Computed values

Task: estimate the HSE06 result for InRh7 in No. 225.
Answer: unit cell volume (32 atoms) 452.4 Å³

Q: What does MEAM (force field) give for CoCrMn7 in No. 42?
A: The unit cell volume is 440.3 Å³ and the number of formula units Z is 4.

Task: estimate the PBEsol result for Nb10C7 in No. 12.
Answer: unit cell volume (Z = 2) 431.8 Å³

Q: What does r2SCAN give for RuLi2Ge in No. 216?
A: The cell volume V (Z = 4) is 205.1 Å³ and the volume per atom is 12.82 Å³.

Task: estimate the r²SCAN+rVV10 result for In2Mg2Se5 in No. 160.
Answer: unit cell volume (hexagonal axes) 2876 Å³ and number of atoms in the cell 108

Task: estimate the r²SCAN+rVV10 result for InAuHf in No. 187.
Answer: unit-cell volume (Z = 1) 59.02 Å³ and volume per atom 19.67 Å³

Task: estimate the r2SCAN result for Au4K3Cs in No. 166.
Answer: unit cell volume (hexagonal axes, 24 atoms) 784.6 Å³

Q: What does PBEsol give for Mn4Nb3ZrSb4 in No. 215?
A: The unit-cell volume (12 atoms) is 219.0 Å³.

Task: estimate the rev-vdW-DF2 result for TaV2ReS8 in P2/m.
Answer: cell volume V 213.6 Å³, number of formula units Z 1 and volume per atom 17.80 Å³

Q: What does HSE06+D3(BJ) give for C16H22S8 in P-1 (remark: doubtful: the cell isn't fully relaxed)?
A: The unit cell volume (Z = 1) is 533.6 Å³.

Q: What does HSE06 give for Ca4BaTe3Se2 in No. 8?
A: The unit cell volume (20 atoms) is 640.1 Å³.

Q: What does r2SCAN give for InRhEr in No. 189?
A: The volume of the unit cell is 185.3 Å³ and the number of atoms in the cell is 9.

Task: estimate the rev-vdW-DF2 result for PtSnTiSe6 in No. 149.
Answer: cell volume 215.5 Å³ and number of formula units Z 1

Q: What does SevenNet-l3i5 (machine-learned potential) give for Pb5S3Te2 in R-3m?
A: The volume of the unit cell (hexagonal axes) is 907.0 Å³ and the number of formula units Z is 3.

Task: estimate the GFN1-xTB (tight binding) result for NbWS4 in Cm.
Answer: cell volume V 195.9 Å³ and number of atoms in the cell 12

Q: What does r²SCAN+rVV10 give for ZnGaAsS in R3m?
A: The unit cell volume (hexagonal axes, 24 atoms) is 504.7 Å³ and the volume per atom is 21.03 Å³.

Task: estimate the r2SCAN result for WAl2O6 in No. 60.
Answer: conventional cell volume (Z = 4) 341.6 Å³ and volume per atom 9.490 Å³

Q: What does MACE-MPA-0 (machine-learned potential) give for MoWC in No. 30?
A: The unit-cell volume is 151.3 Å³ and the number of formula units Z is 4.

Task: estimate the LDA result for Y2ScAlN4 in R-3m.
Answer: unit cell volume (hexagonal axes) 281.5 Å³, number of formula units Z 3 and volume per atom 11.73 Å³

Q: What does r2SCAN give for CdRb2Si in No. 63?
A: The conventional cell volume is 590.0 Å³ and the number of atoms in the cell is 16.

Task: estimate the MACE-MPA-0 (machine-learned potential) result for lanthanum scandate in No. 156.
Answer: unit cell volume 71.30 Å³ and number of formula units Z 1

Task: estimate the r2SCAN result for AlInN2 in No. 33.
Answer: volume of the unit cell (16 atoms) 203.7 Å³

Q: What does PET-OMat-S (machine-learned potential) give for Cd5Ag in No. 140?
A: The volume of the conventional unit cell is 555.9 Å³ and the number of formula units Z is 4.

Task: estimate the r2SCAN result for Sn2RuLa3 in No. 62.
Answer: unit cell volume 725.5 Å³ and number of formula units Z 4

Task: estimate the PET-OMAD-S (machine-learned potential) result for Ge2Si3 in No. 44.
Answer: cell volume V 419.5 Å³, number of formula units Z 4 and volume per atom 20.98 Å³

Task: estimate the PBEsol result for CuNiPtHf in No. 47.
Answer: volume of the conventional unit cell (4 atoms) 56.58 Å³

Q: What does LDA give for ScAlN2 in I41/amd?
A: The volume of the unit cell (16 atoms) is 154.0 Å³.

Task: estimate the r2SCAN result for Ni6Tm3Si2 in No. 229.
Answer: cell volume V 641.5 Å³, number of atoms in the cell 44 and volume per atom 14.58 Å³

Q: What does r2SCAN give for Mg4S2SeTe in No. 156?
A: The unit cell volume is 207.9 Å³ and the number of formula units Z is 1.

Q: What does r²SCAN+rVV10 give for ZnCdSb2 in No. 14?
A: The unit-cell volume is 422.9 Å³ and the number of atoms in the cell is 16.

Q: What does TM give for V2Al in Cmcm?
A: The unit-cell volume is 165.5 Å³ and the number of formula units Z is 4.

Q: What does HSE06 give for PbSnGe10 in No. 8?
A: The conventional cell volume (24 atoms) is 607.7 Å³.